DFT results

At the r2SCAN level, Co3NiSi8 [No. 221] shows a B_0 of 195 GPa.

At the r2SCAN level, PdSiTeO6 [No. 149] shows a B_0 of 162 GPa.

At the r2SCAN level, Ag27In4P [No. 221] shows a B_0 of 99 GPa.

According to PBEsol, AgIn2AsS2 [I-4m2] has a B_0 of 60 GPa.